Calculated properties

Formula, Symmetry, Method, Stiffness matrix element C13 [GPa], Stiffness matrix element C33 [GPa], Stiffness matrix element C44 [GPa], Hill-averaged Poisson ratio, Longitudinal wave velocity of the polycrystalline aggregate [km/s], Shear sound speed (polycrystalline) [km/s]
HfPt2Ni, "I4/mmm, no. 139", HSE06, 180.7, 344.9, 115.6, 0.309, 4.576, 2.405